HSE06 + spin-orbit coupling gives n-type carriers in BaYCuTe<sub>2</sub>S (Cmcm) a Seebeck coefficient S at T = 600 K and doping concentration 1e+18 cm⁻³ of -477 μV/K, a Seebeck coefficient S at T = 600 K and doping concentration 1e+19 cm⁻³ of -282 μV/K and a Seebeck coefficient S at T = 600 K and doping concentration 1e+20 cm⁻³ of -114 μV/K. MACE-MPA-0 (machine-learned potential) predicts that LaBiRuAlO<sub>6</sub> (R3) has a formation energy of -2.21 eV atom⁻¹. r2SCAN predicts that PdAgAu<sub>2</sub>Sn<sub>6</sub> (P2<sub>1</sub>/c) has an average volume of palladium atoms by Bader partitioning of 20.0 Å^3, an average volume of silver atoms by Bader partitioning of 21.1 Å^3, an average volume of gold atoms by Bader partitioning of 24.2 Å^3 and an average volume of tin atoms by Bader partitioning of 23.6 Å^3. r2SCAN predicts that Mg<sub>8</sub>IrAg<sub>2</sub> (Immm) has an Ir-5d N(E<sub>F</sub>) per eV per Ir atom of 0.41 and an Ag-4d N(E<sub>F</sub>) per eV per Ag atom of 0.022. PBEsol gives NbV<sub>2</sub>Ga<sub>3</sub>F<sub>18</sub> (P-1) a formation energy of -2.57 eV atom⁻¹. r2SCAN gives Mn4AuGaN2 (P-6m2) a Ga 4p electron count per atom (filled states) of 2.4, a DOS-weighted average of E − E<sub>F</sub> over occupied Ga 4p states of -3.75 eV, a N 2p electron count per atom (filled states) of 4.4 and a DOS-weighted average of E − E<sub>F</sub> over occupied N 2p states of -5.33 eV. Measurements on Ag (Fm-3m) find a shear modulus of 30 GPa (polycrystal, annealed, commercial purity), a Young's modulus of 75.8 GPa (298 K), a Poisson's ratio of 0.367 (isotropic), a C11 of 124 GPa (A1, single crystal, 298 K, adiabatic) and a C12 of 89.4 GPa (single crystal). HSEsol gives face-centered cubic silver a polycrystalline shear modulus G of 32.5 GPa, an aggregate Young's modulus of 88.7 GPa, an orientation-averaged Poisson's ratio of 0.364, an elastic stiffness constant C<sub>11</sub> of 130 GPa, an elastic stiffness constant C<sub>12</sub> of 97.8 GPa and an elastic stiffness constant C<sub>13</sub> of 97.8 GPa. r2SCAN gives Sc<sub>6</sub>SnAs<sub>3</sub>P<sub>2</sub> (C2/m) an As 4s electron count per atom (filled states) of 1.6, a DOS-weighted average of E − E<sub>F</sub> over occupied As 4s states of -10.64 eV, an As 4p electron count per atom (filled states) of 4.0, a DOS-weighted average of E − E<sub>F</sub> over occupied As 4p states of -2.55 eV, a P 3p electron count per atom (filled states) of 4.1 and a DOS-weighted average of E − E<sub>F</sub> over occupied P 3p states of -2.65 eV. r²SCAN+rVV10 with HSE06 band edges predicts that a selenium interstitial (Se<sub>i</sub>) in Sr<sub>4</sub>Se<sub>3</sub>S (P4/mmm) has a charge-state transition level (+1/+2) referenced to the VBM of 0.03 eV, a charge-state transition level (+1/+2) under the CBM of 3.07 eV, a charge-state transition level (0/+1) referenced to the VBM of 0.26 eV and a charge-state transition level (0/+1) under the CBM of 2.85 eV. r²SCAN+rVV10 gives SrRuSb2 (P4/nmm) a theoretical density of 6.85 g cm⁻³. r²SCAN+rVV10 predicts that Th4SiPTe2 (P2/m) has a D(E<sub>F</sub>) of 0.66 per eV per atom. r²SCAN+rVV10 gives AlSnSe2 (I4/mcm) a bare intraband plasma frequency ħω_p of 3.64 eV, a lowest of the three principal unscreened plasma energies of 2.31 eV, a first (lowest) plasmon energy of 2.16 eV, a width of the transparency window above the plasmon of 0.00 eV, an opaque-surface solar absorptance α<sub>sol</sub> of 61 % and a VLT (10 nm film) of 69 %. r²SCAN+rVV10 predicts that C<sub>14</sub>H<sub>15</sub>Cl<sub>2</sub>N<sub>3</sub>Zn (P-1) has a distance to the convex hull of 188 meV per atom, an E<sub>coh</sub> of 4.77 eV atom⁻¹ and a theoretical density of 1.61 g cm⁻³. r²SCAN and r²SCAN+rVV10 gives Li<sub>3</sub>VO<sub>4</sub>·8H<sub>2</sub>O (P1) a largest ω<sub>LO</sub> among the polar modes of 3350 cm⁻¹. r2SCAN predicts that BaAg<sub>3</sub>Ga (Fmm2) has a width of the hyperbolic frequency range of 0.00 eV and a mean ε2 over 800–2500 nm (interband only, no Drude term) of 40. r2SCAN predicts that Rb<sub>2</sub>AlH<sub>5</sub> (P4/mmm) has a calculated band gap of 2.68 eV. r2SCAN predicts that Nd<sub>2</sub>Zr<sub>3</sub>N<sub>3</sub> (C2/m) has a theoretical density of 7.09 g cm⁻³, a formation energy with respect to competing phases of 107 meV per atom and a N(E<sub>F</sub>) of 0.46 per eV per atom. r²SCAN+rVV10 with HSE06 band edges gives a LiCl (100)/K<sub>2</sub>PdCl<sub>4</sub> (001) stack a valence band offset ΔE<sub>v</sub> (positive if lower in K<sub>2</sub>PdCl<sub>4</sub>) of -2.64 eV and a conduction band offset ΔE<sub>c</sub> (positive if lower in K<sub>2</sub>PdCl<sub>4</sub>) of 2.21 eV. r²SCAN+U gives LiCrV<sub>2</sub>O<sub>7</sub> (C2) a site-projected magnetic moment of Cr of 2.35 Bohr magnetons and a site-projected magnetic moment of V of 0.07 Bohr magnetons. r²SCAN with HSE06 band edges gives nitrogen on the oxygen site (N<sub>O</sub>) in cubic lanthanum oxide (Ia-3) a number of unpaired electrons (q = +3) of 0.00, a number of unpaired electrons (q = +2) of 1, a number of unpaired electrons (q = +1) of 0.00, a number of unpaired electrons (q = 0) of 1 and a number of unpaired electrons (q = -1) of 0.00. r²SCAN+rVV10 gives Pm-3m Ca3SnO(110) on I-42d ZnSnP2(110) a work of separation W<sub>sep</sub> of 1.40 J m⁻² and a minimum interfacial distance of 2.72 Å. r2SCAN predicts that PdZr<sub>7</sub>W<sub>16</sub>O<sub>64</sub> (R3) has a net spin moment of 0.00 μB per atom. r²SCAN + spin-orbit coupling predicts that Sr<sub>2</sub>CuCrO<sub>3</sub>S (P4/nmm) has an orbital moment of Cr for c-axis magnetisation of -0.023 Bohr magnetons and a Cr orbital moment for magnetization along [1 −1 0] of -0.027 Bohr magnetons. r²SCAN + spin-orbit coupling predicts that n-type carriers in In<sub>6</sub>TeO<sub>12</sub> (R-3) has a Seebeck coefficient S at T = 900 K and doping concentration 1e+18 cm⁻³ of -440 μV/K, a Seebeck coefficient S at T = 900 K and doping concentration 1e+19 cm⁻³ of -247 μV/K and a Seebeck coefficient S at T = 900 K and doping concentration 1e+20 cm⁻³ of -92 μV/K.